Computed values

Compound, Space group, Method, Result
hexagonal Al₂Cu₄TiHf, P6̄m2, r2SCAN+SOC, unit-cell volume 115.2 Å³; number of atoms in the cell 8; volume per atom 14.40 Å³
tetragonal AuHf, P4/nmm, r2SCAN+D3, unit-cell volume 76.00 Å³; number of atoms in the cell 4
cubic In₂Ru₃Sb₅, I4̄3m, r2SCAN+rVV10, unit-cell volume (40 atoms) 819.6 Å³; volume per atom 20.49 Å³
tetragonal Co₂Fe₅, I4/mmm, r²SCAN, unit-cell volume (14 atoms) 161.0 Å³; volume per atom 11.50 Å³
orthorhombic CrV₉O₁₅F₅, Amm2, PBE+U, unit-cell volume 658.8 Å³; number of atoms in the cell 60
tetragonal TiZrHf₂O₈, I4̄2m, HSE, unit-cell volume 261.7 Å³; number of atoms in the cell 24
monoclinic Sr₂Li₃NaTe₄, Cm, r²SCAN, unit-cell volume 607.9 Å³; number of formula units Z 2
orthorhombic ZnMgSiS₄, Imma, GGA-PBEsol, unit-cell volume 518.9 Å³; number of formula units Z 4
HoMnO3, P63cm, r2SCAN+U, unit-cell volume 368.1 Å³; number of atoms in the cell 30
B1 cadmium(II) sulfide, -, HSE, unit-cell volume (8 atoms) 162.2 Å³
MnFe2Co3, P2/m, MEAM (force field), unit-cell volume 69.09 Å³; number of atoms in the cell 6
rhombohedral Al₃PtRu₄Ti₂, R3m, GGA-PBEsol, "unit-cell volume (hexagonal axes, Z = 3) 410.8 Å³; volume per atom 13.69 Å³"
monoclinic Cu₁₀Pt₁₃Na₁₀Cs₂, C2/m, r²SCAN, unit-cell volume (70 atoms) 1332 Å³
rhombohedral Au₃K₂RbSb₂, R3̄m, r2SCAN+rVV10, unit-cell volume (hexagonal axes) 722.4 Å³; number of atoms in the cell 24
scheelite-type lutetium orthovanadate, -, optB86b-vdW, unit-cell volume 274.2 Å³; number of formula units Z 4
tetragonal Tl₄LiCl₅, P4/m, r2SCAN+rVV10, unit-cell volume 264.9 Å³; number of formula units Z 1
monoclinic V₄NbO₄, C2/m, r²SCAN, unit-cell volume (18 atoms) 186.1 Å³; volume per atom 10.34 Å³
orthorhombic cobalt(II) chromate, Cmcm, GGA-PBE, unit-cell volume 283.6 Å³; number of atoms in the cell 24
tetragonal lead indium tantalate, P4/mmm, MACE-MPA-0 (machine-learned potential), unit-cell volume (10 atoms) 143.1 Å³
cadmium telluride, -, SevenNet-0 (machine-learned potential), unit-cell volume (8 atoms) 291.4 Å³; volume per atom 36.43 Å³
Sc4Ir3RhPt4Zn4, P-43m, GGA-PBEsol, unit-cell volume 239.1 Å³; number of formula units Z 1
tetragonal Zn₄HfY, P4/mmm, r²SCAN, unit-cell volume 106.0 Å³; number of formula units Z 1; volume per atom 17.66 Å³
rhombohedral Nb₃ZrC₄, R3̄m, PET-OMAD-S (machine-learned potential), "unit-cell volume (hexagonal axes, Z = 3) 273.6 Å³; volume per atom 11.40 Å³"
orthorhombic CuPd₄Mo, Pmmm, r²SCAN, unit-cell volume (Z = 1) 86.46 Å³